First-principles data

Mg<sub>2</sub>O<sub>4</sub>Si [Cmc2<sub>1</sub>, No. 36], Al atom occupying a Si lattice site (Al<sub>Si</sub>)
functional: HSE06
remark: further charges may be stable
trap level E<sub>t</sub> − E<sub>v</sub> (0/1-): 0.63 eV
trap depth E<sub>c</sub> − E<sub>t</sub> (0/1-): 6.11 eV

Cr-Ru-Al compound CrRu<sub>4</sub>Al<sub>3</sub> [P4/mmm, No. 123]
functional: r²SCAN
magnetic transition temperature (MFA): 455 K
θ<sub>CW</sub>: 452 K
magnon bandwidth W: 285 meV

hafnium vanadium indium carbide HfVInC [P-6m2, No. 187]
functional: r²SCAN
density of states at the Fermi level: 0.33 per eV per atom

Pt-Ni compound Pt<sub>3</sub>Ni<sub>4</sub> [R3, No. 146]
functional: PBEsol
lowest zone-center optical phonon frequency (negative if imaginary): 104.4 1/cm

F<sub>2</sub>Na<sub>5</sub>O<sub>4</sub>V [Amm2, No. 38]
functional: r²SCAN
DOS effective mass m<sub>d</sub>* of the conduction band: 8.3 mₑ
effective density of states in the conduction band at 300 K: 6e+20 cm^-3
CB1–CB2 separation: 0.00 eV
effective mass of a hole (m*<sub>h</sub>): 4.0 mₑ
DOS effective mass m*<sub>DOS</sub> (holes): 7.1 mₑ
300 K effective density of valence-band states N<sub>V</sub>: 4.7e+20 cm^-3

Mg-In-Bi compound Mg<sub>9</sub>InBi<sub>2</sub> [P4/mmm, No. 123], (113) surface plane, top layer Mg<sub>9</sub>InBi<sub>2</sub>, then Mg<sub>9</sub>InBi<sub>2</sub>
functional: r²SCAN
change in distance of the outermost Bi atoms from the slab midplane on relaxation: 0.01 Å
change in distance of the outermost In atoms from the slab midplane on relaxation: -0.05 Å

titanium iron palladium antimonide Ti<sub>2</sub>FePdSb<sub>2</sub> [I-42d, No. 122]
functional: r²SCAN
bulk modulus B<sub>0</sub>: 106 GPa

Cd2ZnC10N4O8H14Cl4 [P-1]
functional: BEEF-vdW
remark: doubtful
m<sub>e</sub>*: 7.80 mₑ

Fe5GaCd2 [P4/mmm]
functional: PBEsol+DMFT
max. long-lived d moment (PM state): 2.604 μB
largest instantaneous d-shell magnetic moment: 2.777 μB

actinium neptunium oxide Ac<sub>2</sub>NpO<sub>6</sub> [Pnnm, No. 58]
functional: r²SCAN
m(Np): 0.99 μB

calcium nickel rhodium germanide Ca<sub>2</sub>Ni<sub>4</sub>RhGe<sub>3</sub> [P-4m2, No. 115]
functional: r²SCAN
modulus of elasticity in shear: 38.0 GPa
Young's modulus of elasticity: 103 GPa
Poisson's ratio: 0.35
density ρ: 6.62 g/cm^3
K: 113 GPa
elastic anisotropy (universal index): 0.60

V-Cr-Co-Ga compound V<sub>2</sub>CrCo<sub>3</sub>Ga<sub>2</sub> [Pn-3m, No. 224]
functional: r²SCAN
density of states at the Fermi level: 0.31 per eV per atom

Hf-Mo-Ir compound Hf<sub>2</sub>MoIr [Fm-3m, No. 225]
functional: r²SCAN
density of states at the Fermi level: 0.85 per eV per atom

BaRhIn [C2/m]
functional: r²SCAN
number of electrons in occupied 5p states per Ba atom: 5.9
occupied Ba 5p band center relative to the Fermi level: -13.68 eV
number of electrons in occupied 4d states per Rh atom: 8.6
occupied Rh 4d band center relative to the Fermi level: -1.87 eV
number of electrons in occupied 5s states per In atom: 1.4
occupied In 5s band center relative to the Fermi level: -5.47 eV

Ta-Co-Ni compound TaCo<sub>2</sub>Ni [P4/mmm, No. 123]
functional: PBEsol+DMFT
max. long-lived d moment (PM state): 0.263 μB
largest instantaneous d-shell magnetic moment: 1.432 μB

Sr-Au-Zn compound Sr<sub>4</sub>Au<sub>2</sub>Zn [R-3m, No. 166]
functional: r²SCAN
spectral reflectance R(λ) at 450 nm: 40 %
spectral reflectance R(λ) at 550 nm: 37 %
spectral reflectance R(λ) at 633 nm: 43 %
spectral reflectance R(λ) at 650 nm: 46 %

Fe-Rh-Ir compound Fe<sub>3</sub>Rh<sub>2</sub>Ir<sub>6</sub> [P-1, No. 2]
functional: r²SCAN
ω<sub>p</sub>: 2.62 eV
r.m.s. Fermi speed: 2.15 ×10⁵ m/s
bulk resistivity × electron mean free path: 17.1 ×10⁻¹⁶ Ω m²
min. plasma freq.: 2.33 eV
largest principal plasma frequency: 2.93 eV
figure of merit ρλ along the optimal transport axis: 14.3 ×10⁻¹⁶ Ω m²

Zr-Pd-Zn compound ZrPdZn [P6<sub>3</sub>/mmc, No. 194], (11-23) surface plane
functional: r²SCAN
E<sub>surf</sub>: 1.70 J m⁻²

La3ScIn4 [P4/mmm]
functional: r²SCAN
Fermi-level DOS projected onto La 5d orbitals (per eV per La atom): 0.69
Fermi-level DOS projected onto La 4f orbitals (per eV per La atom): 0.093
Fermi-level DOS projected onto Sc 3d orbitals (per eV per Sc atom): 0.76
Fermi-level DOS projected onto In 5s orbitals (per eV per In atom): 0.050
Fermi-level DOS projected onto In 5p orbitals (per eV per In atom): 0.25

manganese cobalt aluminum silicide MnCoAlSi [Pmmm, No. 47]
functional: r2SCAN + spin-orbit coupling
spin-only magnetisation: 0.19 T

titanium palladium nitride Ti<sub>2</sub>PdN [R-3m, No. 166], (11-20) surface plane, 8.8 Å thick film
functional: HSE06
calculated band gap: 0.00 eV

AmCaFeNaO<sub>6</sub> [F-43m, No. 216]
functional: r2SCAN+U
formation energy relative to the convex hull: 136 meV per atom
density ρ: 5.94 g/cm^3
E<sub>form</sub> (SOC): -2.304 eV atom⁻¹

palladium tin antimonide Pd<sub>12</sub>SnSb<sub>3</sub> [P4/mmm, No. 123]
functional: r²SCAN
total DOS at the Fermi energy calculated with SOC: 0.64 per eV per atom

potassium chromium oxide K<sub>2</sub>Cr<sub>2</sub>O<sub>7</sub> [C2/c, No. 15]
functional: r²SCAN
stiffness coefficient c<sub>11</sub>: 47.1 GPa
stiffness coefficient c<sub>12</sub>: 11.8 GPa
stiffness coefficient c<sub>13</sub>: 14.0 GPa
stiffness coefficient c<sub>22</sub>: 43.6 GPa
stiffness coefficient c<sub>23</sub>: 12.1 GPa
stiffness coefficient c<sub>33</sub>: 50.4 GPa